1. ZnTe, doped with 10^19.45 cm⁻³ P, grown at 1000 °C with anion share 0.31: VASP (PBEsol) common logarithm of the number of holes per cubic centimeter 19.46, log10 of the compensating charge density in cm⁻³ 14.64, solute supersaturation Δμ -0.453 eV